Simulation summary

r2SCAN+rVV10 gives Rb2PtSn3 [P-62m] a net magnetic moment per f.u. of 0.00 μB.
r²SCAN gives cubic Ta4Co3Ru5Al4 [P-43m] (remark: another spin order may be lower) a total magnetic moment per formula unit of 3.00 μB.
PBE gives hexagonal MoNiAs [P-62m] a total magnetic moment of 0.00 μB per formula unit.
HSE06 predicts that high-temperature barium metasilicate has a magnetic moment of 0.00 μB/formula unit.
r2SCAN+SOC predicts that tetragonal MnPd4 [I4/m] (remark: not the ground state) has a total spin moment of 5.34 μB per formula unit.
r²SCAN gives ScGa [Cmcm] (remark: the magnetic order is undecided) a total magnetic moment per formula unit of 0.19 μB.
r2SCAN+rVV10 gives monoclinic Zn2CrS4 [P21/m] (remark: the magnetic order is undecided) a magnetic moment of 3.00 μB/formula unit.
r²SCAN predicts that monoclinic Cs2NaYBr6 [P21/c] has a net magnetisation of 0.00 μB per formula unit.
HSE06 gives LiCu3HfSe4 [P-43m] a total spin moment per formula unit of 0.00 μB.
PBEsol predicts that VRh [Pm-3m] has a magnetic moment per formula unit of 1.60 μB.
r2SCAN+rVV10 predicts that Cs2TlCuMn2Te4 [P42/nnm] has a net magnetic moment of 0.00 μB/formula unit.
r²SCAN predicts that Ac4Mn [P-3m1] has a net moment per formula unit of 3.34 μB.
r²SCAN predicts that LiAgSc2O4 [P-3m1] has a total spin moment of 0.00 μB per formula unit.
r²SCAN predicts that monoclinic In5Sn3 [P21/m] has a total spin moment per formula unit of 0.00 μB.
r2SCAN+U gives NiMnGeO4 [Imma] a net magnetic moment of 0.00 μB/formula unit.
PBEsol+SOC gives hexagonal URuSn [P-62m] (remark: other calculations of this phase find no net moment) a magnetic moment of 1.12 μB/formula unit.
rev-vdW-DF2 predicts that monoclinic CrFeCl4 [Cm] (remark: another spin order may be lower) has a magnetic moment of 7.87 μB/formula unit.
r²SCAN gives tetragonal Zr3AuGa [P42nm] (remark: the magnetic order is undecided) a net magnetic moment of 0.74 μB/formula unit.
r2SCAN+rVV10 gives (C2H6)(S12) [R-3m] a total spin moment of 0.00 μB per formula unit.
r2SCAN+U+rVV10 predicts that monoclinic FeScSb2O6 [P21/c] has a net magnetic moment of 0.00 μB per formula unit.
PBE+U gives orthorhombic RbBiV2O7 [Pmc21] a magnetic moment of 0.00 μB/formula unit.
r²SCAN predicts that MgTi36CdSi16N18 [P-6m2] has a magnetic moment of 0.00 μB per formula unit.
PBE gives tetragonal ScFe2Ir5 [I4/mmm] a total magnetic moment of 0.00 μB/formula unit.
r²SCAN gives monoclinic AgIr(SO4)2 [C2/m] a magnetic moment of 0.00 μB/formula unit.